DFT results

Compound  Method  Remark  Result
a-Ni5W3B2  r2SCAN meta-GGA  a learned potential made the glass; this method failed its lab check  thermal conductivity at 100 K 2.02 W/mK; thermal conductivity at 150 K 2.86 W/mK; thermal conductivity at 200 K 3.65 W/mK; thermal conductivity at 250 K 4.43 W/mK; thermal conductivity at 400 K 6.79 W/mK; thermal conductivity at 500 K 8.38 W/mK
a-WTi (atomic ratio W:Ti = 51:49)  r2SCAN meta-GGA  a learned potential made the glass; some cells are partly ordered; this method failed its lab check  thermal conductivity at 100 K 2.00 W/mK; thermal conductivity at 150 K 2.85 W/mK; thermal conductivity at 200 K 3.68 W/mK; thermal conductivity at 250 K 4.50 W/mK; thermal conductivity at 400 K 7.00 W/mK; thermal conductivity at 500 K 8.69 W/mK
melt-quenched amorphous Zr4N  r2SCAN meta-GGA  a learned potential made the glass; this method failed its lab check  thermal conductivity at 600 K 8.34 W/mK
melt-quenched amorphous CuBP (atomic ratio Cu:B:P = 56:22:22)  r2SCAN meta-GGA  a learned potential made the glass; this method failed its lab check  thermal conductivity at 600 K 5.48 W/mK
melt-quenched amorphous WZrN (atomic ratio W:Zr:N = 56:5:39)  r2SCAN meta-GGA  a learned potential made the glass; this method failed its lab check  thermal conductivity at 100 K 1.26 W/mK; thermal conductivity at 150 K 1.78 W/mK; thermal conductivity at 200 K 2.27 W/mK; thermal conductivity at 250 K 2.77 W/mK; thermal conductivity at 400 K 4.27 W/mK; thermal conductivity at 500 K 5.29 W/mK